{"compound": "amorphous Si:H (12 at.% H, 2.144 g/cm3)", "method": "r²SCAN+rVV10", "remark": "a learned potential made the glass; this method failed its lab check; its conductivities tend to be low", "Allen–Feldman (AF) thermal conductivity at T = 300 K [W/mK]": 0.615, "thermal diffusivity α at 300 K [mm²/s]": 0.377}
{"compound": "LaRhGeO", "space_group": "P4/nmm", "method": "DFT-r2SCAN", "magnetization M [μB per atom]": 0.00}
{"compound": "rhombohedral VIr2Si3", "space_group": "R3m, rhombohedral", "method": "DFT-r2SCAN", "V/N [A^3/atom]": 15.4}
{"compound": "monoclinic K2NaN9", "space_group": "C2/m, monoclinic", "method": "GW (G0W0@PBE)", "calculated band-gap energy [eV]": 6.92}
{"compound": "tetragonal YAlO2S", "space_group": "P4mm, tetragonal", "system": "at 300 K", "method": "DFT-r2SCAN", "median mean free path of heat-carrying phonons [nm]": 70, "median group velocity of heat-carrying phonons [km/s]": 3.7, "median relaxation time of heat-carrying phonons [ps]": 16}
{"compound": "tetragonal ThPd6Hg", "space_group": "P4/mmm, tetragonal", "method": "DFT-r2SCAN", "unscreened free-electron (Drude) plasma energy [eV]": 3.95, "minimum unscreened ħω_p over polarizations [eV]": 3.21, "energy of the lowest-lying plasmon [eV]": 10.42, "solar-weighted absorptance of an optically thick sample [%]": 47, "visible transmittance T_vis at a film thickness of 10 nm [%]": 20, "width of the photon-energy range with hyperbolic dispersion [eV]": 0.00}
{"compound": "cubic CsAg3Cd4F12", "space_group": "Im-3, cubic", "method": "DFT-r2SCAN", "energy above the ground-state hull [meV/atom]": 39, "cohesive energy E_c [eV per atom]": 3.32, "crystallographic density D_x [g/cm^3]": 6.02}
{"compound": "rhombohedral Sc4SeTe2", "space_group": "R-3m, rhombohedral", "method": "SevenNet-0 (machine-learned potential)", "formation enthalpy [eV per atom]": -1.09}
{"compound": "tetragonal FeCo2Pd", "space_group": "P4mm, tetragonal", "method": "DFT-PBEsol", "wavenumber of the lowest-lying optical phonon at the Brillouin zone centre (negative if imaginary) [1/cm]": 118.3}
{"compound": "junction between Al0.8125In0.1875As and Ga0.125In0.875P, strained to InP (001)", "method": "HSE06 + spin-orbit coupling", "E_c(second layer) - E_c(first layer) [eV]": -0.467, "E_v(first layer) - E_v(second layer) [eV]": 0.059, "calculated energy gap of the first layer [eV]": 1.753, "calculated energy gap of the second layer [eV]": 1.345}
{"compound": "tetragonal YIrAl5", "space_group": "P4/mmm, tetragonal", "method": "PBEsol + spin-orbit coupling", "plasma energy ħω_p [eV]": 4.6, "rms electron speed at E_F [×10⁶ m/s]": 0.75, "total DOS at the Fermi level (both spins) [per eV per atom]": 0.25, "electron–phonon mass-enhancement parameter λ": 0.25, "transport electron-phonon coupling constant": 0.25, "phonon energy at which the cumulative transport electron-phonon coupling reaches half its total [meV]": 20}
{"compound": "hexagonal Zr5GeBi3", "space_group": "P63/mcm, hexagonal", "method": "DFT-r2SCAN", "width of the photon-energy range with hyperbolic dispersion [eV]": 0.00, "average interband dielectric loss factor ε″ over the 800–2500 nm band": 45}
{"compound": "orthorhombic Y2SiB3", "space_group": "Fmmm, orthorhombic", "method": "DFT-r2SCAN", "ε_2^inter(3 eV)": 12, "ε_2^inter(5 eV)": 9.5}
{"compound": "tetragonal AgCuHgGeS4", "space_group": "I-4, tetragonal", "system": "conduction-band electrons", "method": "r²SCAN + spin-orbit coupling", "remark": "The undoped crystal's own electrons and holes change the coefficient by 10 μV/K or more up to 10¹⁸ per cm³ at 600 K and up to 10¹⁹ at 900 K, and the second set's often at heavier doping and lower temperature too. Those values hang on the gap, and on giving electrons and holes the same relaxation time. r2SCAN usually makes a gap too narrow. HSE06 gives these bands a gap of 1.03 eV", "largest ratio of power factor to scattering time at 300 K [×10¹⁰ W/(m K² s)]": 1.0, "largest ratio of power factor to scattering time at 600 K [×10¹⁰ W/(m K² s)]": 4.8, "largest ratio of power factor to scattering time at 900 K [×10¹⁰ W/(m K² s)]": 13}
{"compound": "tetragonal Y4AgIn3", "space_group": "P4/mmm, tetragonal", "method": "DFT-r2SCAN", "ε_2^inter(3 eV)": 11, "ε_2^inter(5 eV)": 5.8}
{"compound": "double perovskite Ca2InNbO6", "method": "r²SCAN + spin-orbit coupling", "r2SCAN band gap with spin-orbit coupling [eV]": 4.04}
{"compound": "TmCu3S3", "space_group": "R-3", "method": "DFT-r2SCAN", "hole effective mass in the ab plane [m_0]": 0.55, "hole effective mass along the c axis [m_0]": 1.4}
{"compound": "FePt2O6", "space_group": "P-31m", "method": "DFT-r2SCAN", "saturation magnetization [T]": 0.12, "spin polarisation P(E_F) [%]": -84}
{"compound": "orthorhombic ScAg3", "space_group": "Pmmn, orthorhombic", "method": "DFT-r2SCAN", "V/N [A^3/atom]": 18.1}
{"compound": "monoclinic C9H18ClN", "space_group": "P21, monoclinic", "method": "r²SCAN+rVV10", "chlorine 3p occupation number per atom": 5.7, "Cl 3p-band center vs. VBM (occupied states) [eV]": -0.14}
{"compound": "orthorhombic Ca3Al2As4", "space_group": "Pnnm, orthorhombic", "method": "DFT-r2SCAN", "hole effective mass along the c axis [m_0]": 0.24, "effective mass of holes in the b direction [m_0]": 0.74, "a-axis hole mass m_h,a [m_0]": 1.7}
{"compound": "triclinic Li4WO5", "space_group": "P-1, triclinic", "system": "substitutional Mg on the Li site, site 1a at 0 0 0", "method": "r²SCAN with HSE06 band edges", "remark": "further charges may be stable", "zero-phonon line for hole capture in charge state 0 [eV]": 3.96, "structural relaxation energy after a defect of charge 0 captures a hole [eV]": 1.07, "average vibrational quantum for hole capture by a center of charge 0 [meV]": 85, "S (Huang–Rhys, lower bound) for h⁺ capture at q = 0": 12.6, "classical NMP hole-capture barrier (initial charge state 0) [eV]": 1.95, "luminescence peak if a centre of charge 0 captures a hole radiatively [eV]": 2.89}
{"compound": "CuBeGaSe3", "space_group": "Cm", "method": "DFT-HSE06", "magnetization M [μB per atom]": 0.00}
{"compound": "tetragonal MgY2SnN4", "space_group": "I-42m, tetragonal", "method": "HSE12s", "remark": "without LO-TO splitting", "highest Γ-point phonon frequency [1/cm]": 643}
{"compound": "monoclinic K3PdF6", "space_group": "P21/c, monoclinic", "method": "DFT-r2SCAN", "potassium 3p occupation number per atom": 6.0, "K 3p-band center vs. VBM (occupied states) [eV]": -11.98, "palladium 4d occupation number per atom": 7.9, "Pd 4d-band center vs. VBM (occupied states) [eV]": -3.17, "fluorine 2p occupation number per atom": 5.7, "F 2p-band center vs. VBM (occupied states) [eV]": -3.68}
{"compound": "Y3NiRh2", "space_group": "P-3m1", "system": "(10-14) surface, no spin", "method": "DFT-r2SCAN", "E_vac − E_F [eV]": 3.06}
{"compound": "triclinic In2(N2H6)F8·2H2O", "space_group": "P-1, triclinic", "method": "r²SCAN+rVV10", "energy above the ground-state hull [meV/atom]": 38, "cohesive energy E_c [eV per atom]": 3.74, "crystallographic density D_x [g/cm^3]": 3.40}
{"compound": "Ga3AlP2Bi2", "space_group": "Amm2", "method": "PET-OMat-S (machine-learned potential)", "wavenumber of the lowest-lying optical phonon at the Brillouin zone centre (negative if imaginary) [1/cm]": 34.47, "directionally averaged lattice thermal conductivity κ_L at 300 K [W/mK]": 7.876, "directionally averaged lattice thermal conductivity at 300 K without isotope scattering [W/mK]": 7.922}
{"compound": "hexagonal Hf3Ni2Au3", "space_group": "P-62m, hexagonal", "method": "DFT-r2SCAN", "ε_2^inter(0.5 eV)": 58, "ε_2^inter(0.75 eV)": 45, "ε_2^inter(1 eV)": 36, "ε_2^inter(1.25 eV)": 38, "ε_2^inter(1.5 eV)": 24, "ε_2^inter(2 eV)": 13}
{"compound": "RuTlOCl4", "system": "substitutional Te on the Cl site in a sheet, 1 in 16", "method": "optPBE-vdW", "remark": "doubtful", "E_vac − E_F [eV]": 6.43}
{"compound": "MgB2(10−11) covered by Tl(0001)", "method": "r²SCAN+rVV10", "work of separation [J m⁻²]": 1.24, "work of adhesion (capped at twice the metal surface energy) [J m⁻²]": 0.94, "Young's contact angle [degrees]": 0, "interlayer distance at the interface [Å]": 2.44}
{"compound": "cubic Mg3MnSe4", "space_group": "P-43m, cubic", "method": "r²SCAN+rVV10", "Néel temperature T_N [K]": 4.6, "magnetic ordering temperature in the mean-field approximation [K]": 8.9, "Weiss constant θ [K]": -27, "spin-wave bandwidth [meV]": 1.7}